DFT results

crystal	space group	method	result
CaSc4Ir5	No. 123	r2SCAN	distance to the convex hull 44 meV/atom; crystal binding energy relative to isolated atoms 6.33 eV per atom; density of states at the Fermi energy 0.24 per eV per atom; Sommerfeld parameter γ from the bare DOS at EF 5.7 mJ/(mol K²); ρ 11.45 g cm⁻³; ΔHf (incl. SOC) -0.922 eV per atom
HfMn4P2	No. 136	PBEsol+DMFT	Sommerfeld parameter γ 24.703 mJ/(mol K²)